First-principles data

1. Sr2AuZnSn2 (P-6m2): r2SCAN reflection dip wavelength λ_dip 400 nm, reflectance R(λ_dip) 29 %